At the r2SCAN+U level, rhombohedral magnesium nickel iridium oxide (MgNi2IrO6) (R3) shows a C11 of 286 GPa, a C12 of 127 GPa, a C13 of 112 GPa, a C33 of 260 GPa, a C44 of 89.3 GPa and a C14 of 6.0 GPa.
At the r2SCAN+U and HSE06 level, monoclinic zirconium vanadium oxide (ZrV2O6) (Cm) shows a C46 of 6.6 GPa.